{"compound": "Y3Cu2Ga", "space_group": "#123", "method": "r²SCAN", "absorption cross section per particle volume (C_abs/V) for a small sphere immersed in water, 400 to 700 nm [μm²/μm³]": 19, "absorption cross section per particle volume (C_abs/V) for a small sphere immersed in water, 700 to 1350 nm [μm²/μm³]": 6.9}
{"compound": "WMnRuAl", "space_group": "#216", "method": "r²SCAN", "absorption cross section per particle volume (C_abs/V) for a small sphere immersed in water, 400 to 700 nm [μm²/μm³]": 4.7, "absorption cross section per particle volume (C_abs/V) for a small sphere immersed in water, 700 to 1350 nm [μm²/μm³]": 0.77}
{"compound": "MgHfFe4", "space_group": "F-43m", "method": "r²SCAN", "absorption cross section per particle volume (C_abs/V) for a small sphere immersed in water, 400 to 700 nm [μm²/μm³]": 16, "absorption cross section per particle volume (C_abs/V) for a small sphere immersed in water, 700 to 1350 nm [μm²/μm³]": 4.7}
{"compound": "NiRh4Pt4", "space_group": "I4/mmm", "method": "r²SCAN", "absorption cross section per particle volume (C_abs/V) for a small sphere immersed in water, 400 to 700 nm [μm²/μm³]": 9.2, "absorption cross section per particle volume (C_abs/V) for a small sphere immersed in water, 700 to 1350 nm [μm²/μm³]": 1.9}